DFT results

cubic ZnTe (zinc telluride) (F4̄3m, no. 216)
functional: DFT (r2SCAN)
E − EWZ: -6.02 meV atom⁻¹